DFT results

r²SCAN run on titanium silver carbide (Ti2AgC) (R-3m) finished: V_zz(Ti) = 2.34 ×10²¹ V/m², quadrupole asymmetry parameter for titanium = 0.00, absolute value of eQV_zz/h at the titanium nucleus = 14.0 MHz, highest NQR transition frequency for Ti = 3.00 MHz, V_zz(Ag) = -5.16 ×10²¹ V/m², quadrupole asymmetry parameter for silver = 0.00
MGGAC run on AgNi2SbTe4 (I-42m) finished: calculated band-gap energy = 0.00 eV